Simulation summary

compound & space group & theory & conventional cell volume [Å³] & number of atoms in the cell \\
\hline
NbTeSe & P63mc & vdW-DF3-opt2 & 142.3 & 6 \\